| crystal | space group | case | functional | remark | result |
|---|---|---|---|---|---|
| 1T-tin diselenide | - | - | r²SCAN+rVV10 | - | calculated rate of change of the minimum vertical gap with the natural logarithm of volume -0.54 eV; inverse volume compressibility 25.0 GPa |
| augelite (Al2H3O7P) | - | - | HSE06 hybrid DFT | - | calculated minimum direct band gap 7.40 eV; calculated Eg^SOC 7.40 eV |
| trigonal InLaO6W | P-31c | p-type conduction | r²SCAN+SOC | The holes are so heavy that they may hop rather than move in bands, which the calculation assumes | Seebeck coefficient α for a doping density of 1e+18/cm³ at 300 K 750 μV/K; Seebeck coefficient α for a doping density of 1e+19/cm³ at 300 K 552 μV/K; Seebeck coefficient α for a doping density of 1e+20/cm³ at 300 K 355 μV/K; Seebeck coefficient α for a doping density of 1e+21/cm³ at 300 K 168 μV/K |
| tetragonal zinc silicate | I-42d | Co atom occupying a Zn lattice site | r²SCAN with HSE06 band edges | - | (2+/+) thermodynamic transition level above the valence band edge 0.41 eV; (2+/+) thermodynamic transition level below the conduction band edge 4.33 eV; (+/0) thermodynamic transition level above the valence band edge 1.81 eV; (+/0) thermodynamic transition level below the conduction band edge 2.93 eV |
| hexagonal LuPdSn | P-62m | - | r2SCAN meta-GGA | - | modulus of elasticity in shear 27.6 GPa; modulus of elasticity in tension 76.2 GPa; Poisson ratio 0.38; crystallographic density Dx 10.6 g/cm³; inverse volume compressibility 100 GPa; universal anisotropic index 25 |
| Zn2Si2PSb2As | P1 | P1 order with 50% unlike pairs | HSE12 | - | calculated E_gap 1.20 eV |
| monoclinic GePb3S8Se2Sn8Te2 | Cm | - | PET-MAD-S 1.6 (machine-learned potential) | doubtful: the cell and its end members may not have kept one structure | mixing energy relative to Pb2Sn4S4TeSe and Ge2Sn4S4TeSe in the Cm structure 3.532 meV/atom |
| cubic Mn2NiSi | F-43m | - | r2SCAN meta-GGA | - | shortest Mn–Mn distance 2.50 Å; Mn–Ni nearest-neighbor distance 2.50 Å; Mn–Si nearest-neighbor distance 2.50 Å |
| tetragonal Ni4S4Ti | I-42m | - | HSE06 hybrid DFT | - | maximum absolute local magnetic moment on Ni (atomic-sphere integration) 0.88 μ_B; maximum absolute local magnetic moment on Ti (atomic-sphere integration) 0.13 μ_B |
| Hf2TiC3 | P-3m1 | - | r2SCAN meta-GGA | - | dip position in the reflection spectrum 460 nm; R_min at the reflectivity dip 39 % |
| Zn2GeTe4 | I-42m | - | HSE06 hybrid DFT | - | calculated E_gap 1.12 eV |
| hexagonal Al3Th | P63/mmc | - | r2SCAN meta-GGA | - | atomic volume 21.2 A^3/atom |
| hexagonal Fe6Ge2P | P-62m | - | r2SCAN meta-GGA | - | imaginary part of the interband dielectric function at 0.5 eV 39; imaginary part of the interband dielectric function at 0.75 eV 33; imaginary part of the interband dielectric function at 1 eV 42; imaginary part of the interband dielectric function at 1.25 eV 38; imaginary part of the interband dielectric function at 1.5 eV 33; imaginary part of the interband dielectric function at 2 eV 26 |
| hexagonal MnS8Ta4 | P63/mmc | - | r2SCAN meta-GGA | - | net magnetization 0.30 μB per atom |
| rhombohedral B7Co3IO13 | R3c | - | r²SCAN+U | - | E_hull 0.0 meV/atom; crystallographic density Dx 4.33 g/cm³; formation energy per atom including spin-orbit coupling -2.278 eV/atom |
| tetragonal Sn2TmZn (001) surface | P4/nmm | terminated by 2 Sn over Tm | r2SCAN meta-GGA | - | electron work function 4.61 eV |
| monoclinic AlLaSe3 | C2/m | - | r²SCAN+rVV10 | - | ratio of bulk modulus to shear modulus 2.12; longitudinal acoustic velocity 4.24 km s⁻¹; vt 2.28 km s⁻¹; average elastic wave velocity vm 2.55 km s⁻¹; TD 255 K; minimum lattice thermal conductivity κ_min 0.56 W/m·K |
| Ti3Pd2Pt | P4/mmm | - | r2SCAN meta-GGA | - | modulus of elasticity in shear 73.2 GPa; modulus of elasticity in tension 193 GPa; Poisson ratio 0.32; crystallographic density Dx 9.90 g/cm³; inverse volume compressibility 178 GPa; universal anisotropic index 1.0 |
| hexagonal GaN2PV4 | P-6m2 | - | r2SCAN meta-GGA | - | electronic DOS at the Fermi energy 0.61 per eV per atom |
| xenotime-type holmium arsenate | - | Mo atom occupying an As lattice site | r²SCAN with HSE06 band edges | - | unpaired electron number in the q = +1 state 0.00; unpaired electron number in the q = 0 state 1; unpaired electron number in the q = -1 state 0.00; unpaired electron number in the q = -2 state 1; unpaired electron number in the q = -3 state 0.00 |
| tetragonal CoGa4Sc5 | P4/mmm | - | r2SCAN meta-GGA | - | Js 0.047 T; spin polarization at the Fermi level 23 % |
| largely disordered Mg3Mo on HfO2, interfacial oxygen 4.5 nm⁻² | - | - | r²SCAN with HSE06 band edges | a learned potential made the glass; doubtful | φBp 4.474 eV |
| monoclinic As2Te3 (100)/rock-salt MgO (100) interface | - | - | r²SCAN+rVV10 | - | work per unit area to separate the interface into two free surfaces 0.216 J m⁻²; shortest interatomic distance across the interface 3.22 Å; interfacial dipole shift 0.138 eV |
| glassy Hf0.7Sr0.3Ox | - | - | r²SCAN+rVV10 | a learned potential made the glass | cv (harmonic, 100 K) 0.137 J g⁻¹ K⁻¹; cv (harmonic, 150 K) 0.196 J g⁻¹ K⁻¹; cv (harmonic, 200 K) 0.241 J g⁻¹ K⁻¹; cv (harmonic, 250 K) 0.273 J g⁻¹ K⁻¹; cv (harmonic, 300 K) 0.297 J g⁻¹ K⁻¹; cv (harmonic, 400 K) 0.326 J g⁻¹ K⁻¹ |
| CoNi2Cu | P4/mmm | - | optPBE-vdW | - | lowest zone-center optical phonon frequency (negative if imaginary) 136.9 cm^-1 |
| hexagonal Ta2GaC (0001)/rutile CoF2 (101) interface | - | - | r²SCAN+rVV10 | this method failed a lab check: work of separation | work per unit area to separate the interface into two free surfaces 2.32 J m⁻² |
| orthorhombic CoHf3Zr | Cmmm | - | r2SCAN meta-GGA | - | 400–700 nm absorption cross section per volume of a sphere in water in the small-particle limit 14 μm²/μm³; 700–1350 nm absorption cross section per volume of a sphere in water in the small-particle limit 5.0 μm²/μm³ |
| trigonal Pd7Rh2 | P-31m | - | rev-vdW-DF2 | - | density of states N(E) averaged over approximately EF ± 0.4 eV 1.762 states/eV per atom |
| Y4Fe4Co12B3C | P-6m2 | - | r2SCAN meta-GGA | - | net magnetization 0.00 μB per atom |
| monoclinic Cd2HgTe3 | Cc | - | r²SCAN+rVV10 | - | net magnetization 0.00 μB per atom |
| monoclinic CoO8Pb2Pu | P2/m | - | HSE06 hybrid DFT | - | calculated E_gap 2.41 eV |
| Mg3Ru | Pmmn | - | r2SCAN meta-GGA | - | Fermi-level DOS projected onto Ru 4d orbitals (per eV per Ru atom) 0.64 |